Formula  Space group  Functional  Remark  Result
orthorhombic KNb3O8  Cmcm, No. 63  HSE06  -  unit cell volume 728.6 Å³; number of formula units Z 4; volume per atom 15.18 Å³
cubic MgPb3Se4  P-43m, No. 215  mBEEF  -  unit cell volume 290.4 Å³; number of formula units Z 1
rhombohedral GeSc2Se2Te2  R-3m, No. 166  LDA  -  unit cell volume (hexagonal axes) 567.3 Å³; number of formula units Z 3
monoclinic AgAu7CuSn2  Cm, No. 8  PET-OMat-S (machine-learned potential)  -  unit cell volume (22 atoms) 423.6 Å³; volume per atom 19.25 Å³
K5AuCl4  C2/m  PBEsol  -  unit cell volume 630.8 Å³; number of atoms in the cell 20; volume per atom 31.54 Å³
trigonal Nd3N2S  P-3m1, No. 164  r2SCAN  -  unit cell volume 115.1 Å³; number of atoms in the cell 6
Cd3MgS3Se  P3m1  LDA  -  unit cell volume 192.5 Å³; number of formula units Z 1
trigonal InSc2BN4  P3m1, No. 156  PET-OMat-S (machine-learned potential)  -  unit cell volume 104.5 Å³; number of formula units Z 1
trigonal Ge2SnSSe2  P-3m1, No. 164  r2SCAN  -  unit cell volume (6 atoms) 137.2 Å³; volume per atom 22.87 Å³
ZrGeO4  I41/a  SCAN  -  unit cell volume 251.5 Å³; number of formula units Z 4; volume per atom 10.48 Å³
YPt4Cd  F-43m  r2SCAN  -  unit cell volume 432.7 Å³; number of formula units Z 4
orthorhombic SiS2  -  HSE06+D3  -  unit cell volume (Z = 4) 313.4 Å³; volume per atom 26.12 Å³
cubic SrAg5  F-43m, No. 216  HSE06  -  unit cell volume (Z = 4) 517.3 Å³; volume per atom 21.55 Å³
AlB2-type HfB2  -  PBEsol  -  unit cell volume 29.19 Å³; number of atoms in the cell 3
kyawthuite (BiSbO4)  -  r2SCAN+rVV10  -  unit cell volume (Z = 4) 309.4 Å³
tetragonal CsBe4As3  P4/mmm, No. 123  r2SCAN  -  unit cell volume (Z = 1) 151.2 Å³
rhombohedral In4Al3PAs6  R3m, No. 160  r2SCAN  -  unit cell volume (hexagonal axes) 1074 Å³; number of formula units Z 3; volume per atom 25.58 Å³
tetragonal MgZnSe2  I-42d, No. 122  PBEsol  -  unit cell volume 387.4 Å³; number of formula units Z 4
monoclinic Li2CuAt3  Cc, No. 9  r2SCAN+rVV10  -  unit cell volume 798.5 Å³; number of formula units Z 4; volume per atom 33.27 Å³
monoclinic SrHg3Bi  Cm, No. 8  r2SCAN  -  unit cell volume 299.9 Å³; number of atoms in the cell 10
monoclinic Cu3Cd2Al3Te6Se2  P2, No. 3  r2SCAN  -  unit cell volume 443.2 Å³; number of formula units Z 1
orthorhombic LuYIn2O6  Imm2, No. 44  MACE-MPA-0 (machine-learned potential)  -  unit cell volume (20 atoms) 273.1 Å³
zinc-blende SiGe  F-43m, No. 216  PET-OMat-S (machine-learned potential)  -  unit cell volume 175.6 Å³; number of formula units Z 4
defect chalcopyrite ZnGa2Se4  I-4, No. 82  PBEsol  -  unit cell volume (14 atoms) 329.3 Å³; volume per atom 23.52 Å³
rhombohedral InAl3O6  R3, No. 146  r2SCAN  -  unit cell volume (hexagonal axes) 282.7 Å³; number of formula units Z 3; volume per atom 9.423 Å³
rhombohedral MnCo3PbGe3  R3, No. 146  PBEsol  -  unit cell volume (hexagonal axes) 328.4 Å³; number of atoms in the cell 24
IrPb  P63/mmc  r2SCAN  -  unit cell volume (Z = 2) 84.16 Å³
cubic In4Cu4Bi3Sb  P-43m, No. 215  PET-OMat-S (machine-learned potential)  -  unit cell volume 289.3 Å³; number of atoms in the cell 12
cubic Ba2AlTaO6  Fm-3m, No. 225  r2SCAN  -  unit cell volume (40 atoms) 507.2 Å³
hexagonal CrFeGe  P-62m, No. 189  PET-OMat-S (machine-learned potential)  doubtful: it relaxed to a cell whose proportions differ from the given one's by over 8%  unit cell volume (9 atoms) 118.2 Å³; volume per atom 13.13 Å³
rhombohedral Hf3SeS5  R3, No. 146  rVV10  -  unit cell volume (hexagonal axes, 27 atoms) 628.9 Å³; volume per atom 23.29 Å³
monoclinic Na2ClF6  P21/c, No. 14  r2SCAN  -  unit cell volume (Z = 2) 247.7 Å³